Calculated properties

According to DFT (r2SCAN), La5ZnGa4 in P4/mmm has a λ_dip (reflectance) of 630 nm and a minimum reflectance of the dip of 58 %.